When MgCd3Te3S in Cm is calculated with DFT-r2SCAN, the unit cell volume is 512.1 Å³ and the number of formula units Z is 2.